First-principles data

| formula | symmetry | theory | E$_{f}$ [eV per atom] |
|---|---|---|---|
| intermetallic Hf$_{5}$ZrCo$_{6}$ | Immm | r2SCAN meta-GGA | -0.40 |
| intermetallic Zr$_{3}$TaPd$_{12}$ | P4/mmm | r2SCAN meta-GGA | -0.68 |
| ordered In$_{0.5}$Ga$_{1.5}$O$_{3}$ | Cm | r2SCANh | -2.03 |
| MoReS$_{3}$Te | Pm | r2SCAN+D3(BJ) | -0.55 |